Computed values

## Sr₂YScSe₄ in P2/m, no. 10
r2SCAN+rVV10 results
spectral extent of optical hyperbolicity: 0.00 eV
mean imaginary dielectric constant ε₂ due to interband transitions at wavelengths of 800 to 2500 nm: 4.0

## Hf2Zn in I4/mmm
r²SCAN results
remark: without LO-TO splitting
highest Γ-point phonon frequency: 164 cm^-1

## Ni₄ZnAl₅ in P4/mmm, no. 123
r²SCAN results
resistivity–mean free path product along the worst axis: 13.3 ×10⁻¹⁶ Ω m²

## WMo₂Te₂Se₄ in P3m1, no. 156
HSE results
computed E_g (direct): 0.97 eV
computed fundamental gap including spin–orbit effects: 0.79 eV
computed lowest direct bandgap including spin-orbit interaction: 0.79 eV

## perovskite CaZrS3 in Pnma
r²SCAN results
remark: without LO-TO splitting
highest Γ-point phonon frequency: 405 cm^-1

## double perovskite Ca₂InNbO₆(001) surface, top layer Ca₂O₂, then 2 O, from the bulk band edges
r²SCAN results
CBM depth below vacuum: 1.1 eV

## Ba₂Cu₂AlF₁₂ in P-1, no. 2, T = 300 K
r²SCAN results
κ_L: 1.8 W/mK
κ_L (isotopically pure): 1.8 W/mK
κ_ph with boundary scattering for 100 nm grains: 1.5 W/mK
thermal diffusivity due to phonons: 0.67 mm²/s
isochoric volumetric heat capacity: 2.71 MJ/(m³ K)
heat-capacity-weighted anharmonic linewidth-to-frequency ratio in percent: 3.6

## CsVMo₂O₈ in P-3m1, no. 164
r2SCAN+U shifted to the HSE06 gap results
static refractive index n(0): 1.88
high-frequency dielectric constant: 3.55
real part of the complex refractive index at 589 nm: 1.94
optical birefringence (λ → ∞): 0.017
589 nm birefringence: 0.036
energy at which direct absorption first reaches 1 per micrometre: 2.93 eV

## Si(111)/ScSi interface, with S segregation
r²SCAN results
interfacial energy: 0.44 J/m^2

## AlB2-type VB2 in P6/mmm, neutral V vacancy, V-rich
r²SCAN results
formation energy: 2.1 eV

## GdMoO₄Cl in C2/m, no. 12
r²SCAN results
electric field gradient V_zz at Gd: 6.67 ×10²¹ V/m²
Gd-site field-gradient asymmetry parameter: 0.45
magnitude of e²qQ/h at the Gd site: 205 MHz
highest nuclear quadrupole resonance frequency of gadolinium: 106 MHz
electric field gradient V_zz at Mo: 7.45 ×10²¹ V/m²
Mo-site field-gradient asymmetry parameter: 0.14

## monoclinic Ta₂O₅(110)/cubic LiBr(100) interface
r2SCAN+rVV10 with HSE06 band edges results
band offset VBM(Ta₂O₅) − VBM(LiBr): -0.92 eV
band offset CBM(Ta₂O₅) − CBM(LiBr): -2.37 eV

## C₄H₈Br₄O₂Sn in Pbcn, no. 60, recoil-free γ-ray resonance absorption by tin-119
r2SCAN+rVV10 results
Sn Mössbauer isomer shift with respect to CaSnO₃ or SnO₂: 1.03 mm/s
Sn quadrupole splitting: 0.89 mm/s
electric field gradient V_zz at Sn: -9.84 ×10²¹ V/m²
Sn-site field-gradient asymmetry parameter: 0.75

## SrZnC₂O₆ in R-3, no. 148, biaxially strained by +0.75% in the (10-10) plane
r²SCAN results
energy relative to the unstrained structure: 0.510 meV per atom
mean biaxial stress (tension positive): 0.939 GPa

## SrCu2GeSe4 in Ama2, electrons
HSE06 with spin–orbit coupling results
S (300 K, doping 1e+18 cm⁻³): -483 μV K⁻¹
S (300 K, doping 1e+19 cm⁻³): -288 μV K⁻¹
S (300 K, doping 1e+20 cm⁻³): -121 μV K⁻¹
S (300 K, doping 1e+21 cm⁻³): -32 μV K⁻¹

## Cs₃Ca₂Br₇ in I4/mmm, no. 139
r2SCAN+rVV10 results
average volume per atom: 38 Å³ per atom

## tetragonal CuInS₂(110) on top of cubic GaSb(110)
r2SCAN+rVV10 results
ideal work of separation: 0.615 J/m^2
shortest interatomic distance across the interface: 2.45 Å
dipole potential step across the interface: 0.524 eV

## Li₄NiGeO₆ in C2, no. 5
r2SCAN+U results
enthalpy of formation: -1.9 eV/atom

## KNaPuBr₆ in P-31c, no. 163
r2SCAN+U results
enthalpy of formation: -1.7 eV/atom

## Bi₁₀Te₃ in R-3m, no. 166
r2SCAN+D4 results
magnetic moment per atom: 0.0 Bohr magnetons per atom

## K4AgNp3O12 in Im-3m
r2SCAN+U results
3p orbital population per K atom (occupied states): 6.0
DOS-weighted average of E − E_F over occupied K 3p states: -12.29 eV
4d orbital population per Ag atom (occupied states): 9.5
DOS-weighted average of E − E_F over occupied Ag 4d states: -2.62 eV
6d orbital population per Np atom (occupied states): 1.7
DOS-weighted average of E − E_F over occupied Np 6d states: -3.66 eV

## γ-PdCl2 in P21/c, at 300 K
r2SCAN+rVV10 results
median heat-carrier speed in the most thermally conductive direction: 2.3 km s⁻¹
τ_median of heat carriers along the axis of largest κ: 7.1 ps

## Mg₂Ag₄Ga₅ in Immm, no. 71
r²SCAN results
unscreened intraband plasma energy: 5.86 eV
lowest unscreened intraband plasma energy over electric-field directions: 5.30 eV
ħω of the lowest plasmon: 11.91 eV
−Re(ε)/Im(ε) at a wavelength of 633 nm: 0.61
absorptance averaged over the solar spectrum in the opaque limit: 25 %
VLT (10 nm film): 14 %

## NiCu₄Zn(113) surface in Pmma, no. 51
RPBE results
remark: relaxed again to a volume 8% larger than its try's
adsorption energy of atomic hydrogen at the GGA-RPBE level: -0.39 eV

## LaSiTe₃ in P-31m, no. 162
HSE06+D3 results
average volume per atom: 37 Å³ per atom

## Cs₂AgAu(211) surface in Fm-3m, no. 225
r²SCAN results
remark: perhaps lowered by a distortion
γ_surf: 0.2 J/m^2

## wolframite-type indium tantalate
HSE results
computed E_g (direct): 5.49 eV
computed fundamental gap including spin–orbit effects: 5.31 eV

## NaCuSe in P4/nmm, no. 129
HSE06 with spin–orbit coupling results
undoped Seebeck coefficient at 600 K: -668 μV K⁻¹
undoped Seebeck coefficient at 900 K: -440 μV K⁻¹

## Mn2GeSe4 in I-42m, -0.8% uniaxial strain along [001]
GGA-PBEsol results
m_e*: 0.83 m₀

## C18H12 in C2/c
r2SCAN+rVV10 results
average net Bader charge per C atom: -0.04 e
average net Bader charge per H atom: 0.05 e

## V6Mn7 in R-3m
r²SCAN results
V–V nearest-neighbor distance: 2.14 Å
Mn–Mn nearest-neighbor distance: 2.37 Å
minimum V–Mn interatomic distance: 2.62 Å

## K3CdF7 in Cm
r²SCAN results
magnetic moment per atom: 0.0 Bohr magnetons per atom